First-principles data

We ran revPBE+D3 on NaCl-type CsH and found that its unit cell volume (8 atoms) is 262.9 Å³.
We ran DFT-r2SCAN on Th3PS2 in Immm and found that its unit cell volume (12 atoms) is 288.6 Å³ and its volume per atom is 24.05 Å³.
When ReW3S4Se4 in Imm2 is calculated with GFN1-xTB (tight binding) (remark: doubtful: it relaxed to a cell whose proportions differ from the given one's by over 8%), the unit cell volume is 429.9 Å³ and the number of atoms in the cell is 24.
We ran PET-OMat-S (machine-learned potential) on Pd2Au8InSn in P-1 and found that its unit cell volume (12 atoms) is 218.0 Å³.
We ran r2SCAN+SOC on beta-Si3N4 and found that its unit cell volume (14 atoms) is 145.6 Å³.
We ran r2SCANh on EuSe2 in I4/mcm and found that its unit cell volume is 318.8 Å³ and its number of atoms in the cell is 12.
We ran r2SCAN+rVV10 on CoB31N32 in C2 and found that its unit cell volume is 1157 Å³ and its number of atoms in the cell is 128.
We ran DFT-r2SCAN on CrMo2Os6Si3 in Immm and found that its unit cell volume is 328.0 Å³ and its number of atoms in the cell is 24.
We ran DFT-r2SCAN on NiRu4 in I4/mmm and found that its unit cell volume is 130.7 Å³ and its number of formula units Z is 2.
When Pd3P2S8 in P-3m1 is calculated with r2SCAN+D3(BJ), the unit cell volume is 295.0 Å³ and the number of atoms in the cell is 13.
We ran DFT-r2SCAN on RbYIn2I6 in R3 and found that its unit cell volume (hexagonal axes) is 1449 Å³, its number of atoms in the cell is 30 and its volume per atom is 48.28 Å³.
We ran DFT-PBEsol on ordered CdSe0.25S0.75 in Cmmm and found that its unit cell volume (16 atoms) is 326.4 Å³.
We ran MACE-MPA-0+D3(BJ) (machine-learned potential) on SeS2 in C2 (remark: doubtful: it relaxed to a cell whose proportions differ from the given one's by over 8%) and found that its unit cell volume (6 atoms) is 163.3 Å³.
When Ta2Nb2C3 in R3m is calculated with PET-OMAD-S (machine-learned potential), the unit cell volume (hexagonal axes) is 255.5 Å³, the number of formula units Z is 3 and the volume per atom is 12.17 Å³.
When Nb3Se8Br4 in P2/m is calculated with r2SCAN+rVV10, the unit cell volume (Z = 2) is 795.9 Å³.
When AgInI2 in I4/mcm is calculated with DFT-r2SCAN, the unit cell volume (Z = 4) is 542.6 Å³.
We ran DFT-r2SCAN on Zr2SnSb3 in P-4m2 and found that its unit cell volume is 145.3 Å³, its number of atoms in the cell is 6 and its volume per atom is 24.22 Å³.
We ran DFT-PBEsol on ordered Ga0.75Al0.25As0.5P0.5 in Pmm2 and found that its unit cell volume is 171.3 Å³ and its number of atoms in the cell is 8.
When Tl2TeCl6 in Fm-3m is calculated with DFT (LDA), the unit cell volume is 925.1 Å³ and the number of atoms in the cell is 36.
When UCoAl4 in P-62m is calculated with DFT-PBEsol, the unit cell volume (18 atoms) is 287.5 Å³.
When Si5N7 in P-3 is calculated with DFT-r2SCAN, the unit cell volume is 733.0 Å³ and the number of atoms in the cell is 72.
When Ca3Pd2In2 in Pbcm is calculated with DFT-r2SCAN, the unit cell volume is 702.5 Å³ and the number of formula units Z is 4.
When Fe4Rh in I4/m is calculated with WC, the unit cell volume (10 atoms) is 119.7 Å³.
We ran DFT-PBEsol on CsCl-type LaMg and found that its unit cell volume (2 atoms) is 59.68 Å³ and its volume per atom is 29.84 Å³.
When Rb3InP2 in Ibam is calculated with DFT-PBEsol, the unit cell volume is 808.3 Å³ and the number of formula units Z is 4.
We ran DFT-r2SCAN on CaAgIn5 in P4/mmm and found that its unit cell volume is 175.3 Å³ and its number of formula units Z is 1.
We ran DFT-r2SCAN on SiGe4C3 in I-42m and found that its unit cell volume (16 atoms) is 225.2 Å³.
We ran DFT (LDA) on ordered PbS0.25Te0.75 in P-1 and found that its unit cell volume is 240.0 Å³ and its number of atoms in the cell is 8.
We ran MACE-MPA-0 (machine-learned potential) on Zr2TiNi4Si4 in Imm2 and found that its unit cell volume is 306.9 Å³ and its number of formula units Z is 2.
We ran DFT-r2SCAN on Am2SnS5 in Pbam and found that its unit cell volume is 342.2 Å³, its number of formula units Z is 2 and its volume per atom is 21.39 Å³.
When NaAgS in Cmme is calculated with PET-MAD-S 1.6+D3(BJ) (machine-learned potential) (remark: doubtful: it relaxed to a cell whose proportions differ from the given one's by over 8%), the unit cell volume is 277.5 Å³ and the number of atoms in the cell is 12.
When BaCdO2 in P3121 is calculated with DFT-PBEsol, the unit cell volume (Z = 3) is 231.5 Å³ and the volume per atom is 19.29 Å³.